{"formula": "KAu₈Ga₁₄", "sg": "P-3m1", "xc": "r²SCAN+rVV10", "current spin polarisation (positive for majority spin) [%]": 0.00, "r.m.s. velocity on the Fermi surface [10⁵ m/s]": 8.12, "lowest Drude plasma frequency in any crystal direction [eV]": 0.80, "product of bulk resistivity and electron mean free path [10⁻¹⁶ Ω m²]": 18.0, "ρ × λ (best axis) [10⁻¹⁶ Ω m²]": 12.1, "(ρλ)_max (worst axis) [10⁻¹⁶ Ω m²]": 479.1}